Simulation summary

| crystal | symmetry | theory | result |
|---|---|---|---|
| Ti5Ni3 | P4/mmm | PBEsol | cell volume V (8 atoms) 111.3 Å³ |
| Ca6Zn2In | Immm | r2SCAN+rVV10 | unit-cell volume (Z = 4) 1115 Å³ |
| AgRa2ReS4O2 | I4/mmm | OFR2 | conventional cell volume 431.5 Å³; number of atoms in the cell 20 |
| rock-salt YN | Fm-3m | PBE | cell volume V (8 atoms) 118.0 Å³ |
| CsBiScF$_{7}$ | Cmcm | HSE06 | unit cell volume 694.8 Å³; number of atoms in the cell 40 |
| Cd$_{3}$Mg$_{3}$SSe$_{5}$ | P3m1 | PET-OMAD-S (machine-learned potential) | unit-cell volume 318.6 Å³; number of atoms in the cell 12 |
| Sc$_{2}$InAlN$_{4}$ | P2/m | PBEsol | volume of the conventional unit cell 87.05 Å³; number of formula units Z 1 |
| Li3Fe2F7 | C2/c | PBE+U | unit cell volume 547.2 Å³; number of atoms in the cell 48 |
| YZrIn2 | Pmmm | r²SCAN | cell volume V (4 atoms) 96.16 Å³ |
| SnCdSeTe | Pmm2 | PET-MAD-S 1.6 (machine-learned potential) | conventional cell volume (4 atoms) 118.6 Å³ |
| GeSi7 | P-43m | GFN1-xTB (tight binding) | unit-cell volume 178.3 Å³; number of atoms in the cell 8; volume per atom 22.28 Å³ |
| ScAg3Hg2 | C2/m | r²SCAN | unit cell volume 466.8 Å³; number of formula units Z 4 |
| Pb2CdO2F2 | C2/m | r2SCAN+rVV10 | unit cell volume (14 atoms) 243.6 Å³ |
| Na6Fe5Ag2O10 | P1 | PBE+U | unit cell volume 327.5 Å³; number of formula units Z 1; volume per atom 14.24 Å³ |
| ZnPtO$_{2}$ | P-4m2 | HSE06 | cell volume V 98.88 Å³; number of formula units Z 2; volume per atom 12.36 Å³ |
| Ti4AlSiC2 | P-6m2 | rSCAN | unit-cell volume (Z = 1) 106.6 Å³; volume per atom 13.32 Å³ |